RaTi(AsO4)2 (space group C2/m, #12) by r²SCAN → mean atoms-in-molecules (AIM) charge on Ra 1.74 e, mean atoms-in-molecules (AIM) charge on Ti 2.44 e, mean atoms-in-molecules (AIM) charge on As 2.86 e, mean atoms-in-molecules (AIM) charge on O -1.24 e
V2MoPt8 (space group C2/m) by r²SCAN → mean atoms-in-molecules (AIM) charge on V 1.35 e, mean atoms-in-molecules (AIM) charge on Mo 1.28 e, mean atoms-in-molecules (AIM) charge on Pt -0.50 e
La2MnCuN (space group P4/mmm, #123) by r²SCAN → mean atoms-in-molecules (AIM) charge on La 1.36 e, mean atoms-in-molecules (AIM) charge on Mn 0.20 e, mean atoms-in-molecules (AIM) charge on Cu -1.18 e, mean atoms-in-molecules (AIM) charge on N -1.74 e
Na3Pr2TbTe6 (space group C2/m, #12) by r2SCAN+rVV10 → mean atoms-in-molecules (AIM) charge on Na 0.86 e, mean atoms-in-molecules (AIM) charge on Pr 1.78 e, mean atoms-in-molecules (AIM) charge on Tb 1.79 e, mean atoms-in-molecules (AIM) charge on Te -1.32 e
LiTl2SnI5 (space group Cmc21, #36) by r2SCAN+rVV10 → mean atoms-in-molecules (AIM) charge on Li 0.89 e, mean atoms-in-molecules (AIM) charge on Tl 0.62 e, mean atoms-in-molecules (AIM) charge on Sn 0.98 e, mean atoms-in-molecules (AIM) charge on I -0.62 e
TlSmTe2 (space group R-3m, #166) by r2SCAN+rVV10 → mean atoms-in-molecules (AIM) charge on Tl 0.50 e, mean atoms-in-molecules (AIM) charge on Sm 1.74 e, mean atoms-in-molecules (AIM) charge on Te -1.12 e
Gd5Lu3O12 (space group I212121, #24) by r²SCAN → mean atoms-in-molecules (AIM) charge on Gd 2.12 e, mean atoms-in-molecules (AIM) charge on Lu 2.19 e, mean atoms-in-molecules (AIM) charge on O -1.43 e
MgHfN2 (space group Pnma, #62) by r²SCAN → mean atoms-in-molecules (AIM) charge on Mg 1.71 e, mean atoms-in-molecules (AIM) charge on Hf 2.35 e, mean atoms-in-molecules (AIM) charge on N -2.03 e
YBi2O4F (space group P4/mmm, #123) by r²SCAN → mean atoms-in-molecules (AIM) charge on Y 2.28 e, mean atoms-in-molecules (AIM) charge on Bi 1.92 e, mean atoms-in-molecules (AIM) charge on O -1.32 e, mean atoms-in-molecules (AIM) charge on F -0.85 e
Rb2TiBr5Cl (space group I4mm) by r2SCAN+rVV10 → mean atoms-in-molecules (AIM) charge on Rb 0.87 e, mean atoms-in-molecules (AIM) charge on Ti 1.98 e, mean atoms-in-molecules (AIM) charge on Br -0.61 e, mean atoms-in-molecules (AIM) charge on Cl -0.65 e
HfTa3Mn4 (space group P4/mmm, #123) by r²SCAN → mean atoms-in-molecules (AIM) charge on Hf 1.16 e, mean atoms-in-molecules (AIM) charge on Ta 0.71 e, mean atoms-in-molecules (AIM) charge on Mn -0.82 e
TlLuSe2 (space group R-3m, #166) by r2SCAN+rVV10 → mean atoms-in-molecules (AIM) charge on Tl 0.58 e, mean atoms-in-molecules (AIM) charge on Lu 1.91 e, mean atoms-in-molecules (AIM) charge on Se -1.24 e
Sn3TeSe8 (space group R-3m) by r2SCAN+rVV10 → mean atoms-in-molecules (AIM) charge on Sn 1.36 e, mean atoms-in-molecules (AIM) charge on Te 0.91 e, mean atoms-in-molecules (AIM) charge on Se -0.63 e
C12H10O2S2 (space group P21/c, #14) by r2SCAN+rVV10 → mean atoms-in-molecules (AIM) charge on C 0.07 e, mean atoms-in-molecules (AIM) charge on H 0.06 e, mean atoms-in-molecules (AIM) charge on O -1.17 e, mean atoms-in-molecules (AIM) charge on S 0.41 e
IrBrCl6 (space group C2/c, #15) by r2SCAN+rVV10 → mean atoms-in-molecules (AIM) charge on Ir 1.35 e, mean atoms-in-molecules (AIM) charge on Br 0.27 e, mean atoms-in-molecules (AIM) charge on Cl -0.27 e
DyAlGe (space group Cmcm, #63) by r²SCAN → mean atoms-in-molecules (AIM) charge on Dy 1.44 e, mean atoms-in-molecules (AIM) charge on Al 0.59 e, mean atoms-in-molecules (AIM) charge on Ge -2.03 e